DFT results

Compound, Space group, Functional, Result
ordered Mg₀.₅Hg₀.₅Te₀.₅Se₀.₅, Pm, r2SCAN, unit-cell volume (8 atoms) 248.9 Å³
Mn₃MoO₆, R3, HSE06, volume of the conventional unit cell (hexagonal axes) 342.9 Å³; number of formula units Z 3; volume per atom 11.43 Å³
TbCrMo₅S₈, P1, r2SCAN, cell volume V 276.1 Å³; number of formula units Z 1
Tl₂GeO₃, Cc, r2SCAN, cell volume (Z = 8) 892.8 Å³
Si₇C, P-4m2, PBEsol, cell volume (Z = 1) 138.1 Å³
FeOsO₄, C2/m, r2SCAN+U, unit-cell volume (Z = 4) 255.4 Å³
C₄H₆P₁₀, P2₁/c, r2SCAN+D3(BJ), cell volume V 608.3 Å³; number of formula units Z 2
Mn₂RuIr, P4/mmm, r2SCAN, volume of the unit cell 53.72 Å³; number of formula units Z 1
Cr₃HfCN₃, P4/mmm, r2SCAN, unit-cell volume 79.91 Å³; number of atoms in the cell 8; volume per atom 9.989 Å³
W₂Mo₂P₃Te₂, R3m, r2SCAN+D4, "conventional cell volume (hexagonal axes, Z = 3) 482.0 Å³"
CuHg2GaTe4, I-42m, PBEsol, unit-cell volume (Z = 2) 486.7 Å³
BeHgZn₆S₈, P3m1, PET-MAD-S 1.6 (machine-learned potential), conventional cell volume (Z = 1) 314.8 Å³
hexagonal PrH₃O₃, -, PBE, unit cell volume (14 atoms) 138.3 Å³
ordered Cd₀.₂Hg₀.₈S₀.₄Se₀.₆, Imm2, LDA, volume of the unit cell (20 atoms) 533.0 Å³
Hf₂Ir₃Pt₃, Pmmm, r2SCAN, unit cell volume 125.0 Å³; number of formula units Z 1
Cs₂K₂OBr₂, I4/mmm, r2SCAN+rVV10, unit cell volume (14 atoms) 483.4 Å³
CsRbCa₂Bi₂, P4mm, PBEsol, conventional cell volume 256.8 Å³; number of formula units Z 1
Na₂Cd₃Te₄, P-43m, revPBE, volume of the conventional unit cell (Z = 1) 330.6 Å³; volume per atom 36.74 Å³
La7Pt5, C2/m, r2SCAN, unit-cell volume 713.5 Å³; number of atoms in the cell 24
Au₂CuSn, R3m, SevenNet-0 (machine-learned potential), "conventional cell volume (hexagonal axes, Z = 3) 236.1 Å³; volume per atom 19.67 Å³"
SrCaV₂O₇, C2, r2SCANh, conventional cell volume (22 atoms) 338.3 Å³; volume per atom 15.38 Å³
WMoSe4, P-6m2, r2SCAN+rVV10, volume of the unit cell 124.1 Å³; number of formula units Z 1
VRuB, P-62m, r2SCAN, volume of the unit cell 96.66 Å³; number of atoms in the cell 9
MoNiP, Pnma, r2SCAN, unit cell volume 145.8 Å³; number of atoms in the cell 12
RbLuTe₂, R-3m, r2SCAN, unit-cell volume (hexagonal axes) 435.2 Å³; number of atoms in the cell 12
SnS, P-6m2, LDA, unit cell volume (Z = 1) 44.80 Å³; volume per atom 22.40 Å³
YCo₃Ge₂, P6/mmm, r2SCAN, conventional cell volume 85.74 Å³; number of formula units Z 1
ordered CdTe₀.₂₅Se₀.₇₅, P-43m, BLYP, unit cell volume (8 atoms) 259.1 Å³; volume per atom 32.39 Å³
Mn₄FeRu₃Ni₄In₄, P-43m, PBEsol, unit cell volume 220.2 Å³; number of formula units Z 1
Y₃Ga₂PbGe, Cm, PBEsol, cell volume V 322.5 Å³; number of atoms in the cell 14
IrRh₂Te₃S₆, C2/m, r2SCAN, volume of the conventional unit cell (Z = 2) 511.0 Å³; volume per atom 21.29 Å³
In2PbI5Cl, P1, r2SCAN, conventional cell volume (Z = 1) 369.4 Å³; volume per atom 41.04 Å³